DFT results

We ran r2SCAN on Co₆GaSc₁₂ [Im3̄, No. 204] and found that its mean Bader charge (Sc) is 1.25 e, its mean Bader charge (Co) is -1.88 e and its mean Bader charge (Ga) is -2.57 e. When BBr₃Cl₂Sc₄ [C2/m, No. 12] is calculated with r2SCAN, the mean Bader charge (Sc) is 1.60 e, the mean Bader charge (B) is -2.50 e, the mean Bader charge (Br) is -0.78 e and the mean Bader charge (Cl) is -0.78 e.